Calculated properties

Y2ZnIn in P4/mmm
functional: r2SCAN meta-GGA
C11: 93.9 GPa
C12: 47.4 GPa
C13: 51.3 GPa
C33: 92.8 GPa
C44: 56.7 GPa
C66: 53.6 GPa

intermetallic VPb2 in Fddd, in the unit cell of TaPb2
functional: DFT (PBEsol)
N(E) within ~0.4 eV of E_F: 0.909 states/eV per atom
spin polarization near E_F: 2.99 %
largest on-site spin moment: 0.115 μ_B

substitutional C on the Si site at the C49-TiSi2(021)/Si(110) interface, incorporated dose: 1.19x10^14 at/cm2
functional: HSE06 hybrid DFT
remark: an idealized interface; the same calculation in r2SCAN failed its lab check
electron barrier height: 0.56 eV
p-type Schottky barrier height: 0.59 eV

intermetallic CdIrSn2 in Cmcm
functional: DFT (PBEsol)
formation energy: -0.19 eV per atom